{"formula": "Zr6CCl14", "sg": "Cmce, No. 64", "xc": "r2SCAN meta-GGA", "elastic constant (C44) [GPa]": 22.9, "elastic constant (C55) [GPa]": 23.2, "elastic constant (C66) [GPa]": 12.0}
{"formula": "BaMgO2", "sg": "P3121", "xc": "r2SCAN+U ΔSCF, scaled to measurement", "estimated energy of Ce³⁺'s lowest 4f-5d absorption [eV]": 3.54}
{"formula": "KCuGaF6", "sg": "P21/c, No. 14", "case": "at T = 300 K", "xc": "r2SCAN meta-GGA", "frequency below which heat is carried (50%) [cm-1]": 52, "frequency below which heat is carried (90%) [cm-1]": 422}
{"formula": "Tl2HgSiSe4", "sg": "I-42m, No. 121", "case": "pressure: 0.5 GPa", "xc": "HISS+SOC", "theoretical smallest direct gap [eV]": 1.341}
{"formula": "CrRh2Pb", "sg": "I4/mmm", "xc": "MACE-MPA-0 (machine-learned potential)", "volume [Å³/atom]": 16.4}
{"formula": "CuNbSe2", "sg": "P63mc, No. 186", "xc": "r2SCAN meta-GGA", "interband ε2 (3 eV)": 11, "interband ε2 (5 eV)": 7.9}
{"formula": "Mg2Co5B4", "sg": "Fmmm", "xc": "r2SCAN meta-GGA", "Curie Weiss temperature [K]": 136}
{"formula": "ZrOsSi", "sg": "Pnma", "xc": "r2SCAN + spin-orbit coupling", "remark": "The undoped crystal's own electrons and holes change the coefficient by 10 μV/K or more up to 10²⁰ per cm³ at 300 K, up to 10²¹ at 600 K and up to 10²¹ at 900 K, and the second set's often at heavier doping and lower temperature too. Those values, of which some even have their sign reversed, hang on the overlap, and on giving electrons and holes the same relaxation time. HSE06 gives these bands a gap of 0.02 eV", "undoped conductivity over relaxation time (a, 300 K) [×10¹⁸ per Ω m s]": 11, "undoped conductivity over relaxation time (a, 600 K) [×10¹⁸ per Ω m s]": 21, "undoped conductivity over relaxation time (a, 900 K) [×10¹⁸ per Ω m s]": 34, "undoped conductivity over relaxation time (b, 300 K) [×10¹⁸ per Ω m s]": 10, "undoped conductivity over relaxation time (b, 600 K) [×10¹⁸ per Ω m s]": 21, "undoped conductivity over relaxation time (b, 900 K) [×10¹⁸ per Ω m s]": 34}